DFT results

## CaEuH₂Br₂ in P4mm, tetragonal
DFT (r2SCAN) results
energy offset ΔE to the next same-spin valence band: 0.00 eV

## AgInGeO₄ in I4̄, tetragonal
DFT (r2SCAN) results
electron density-of-states effective mass: 0.31 mₑ
N_c at 300 K: 4.2e+18 cm⁻³
effective mass of holes: 4.9 mₑ
hole density-of-states effective mass: 14 mₑ
effective density of states at the valence band edge at 300 K: 1.4e+21 cm⁻³
splitting of the top two valence bands: 0.51 eV

## Sc₂Pt₂In in Immm, orthorhombic
DFT (r2SCAN) results
N(E_F) with SOC: 0.46 per eV per atom

## SrNi₂Al in P6₃/mmc, hexagonal
DFT (r2SCAN) results
density of states at the Fermi level: 0.57 per eV per atom